formula & space group & functional & mean density of states in a window of roughly ±0.2 eV centred on E$_{F}$ [states/eV per atom] \\
\hline
orthorhombic Ba$_{3}$C & Cmme & r2SCAN+SOC & 1.371 \\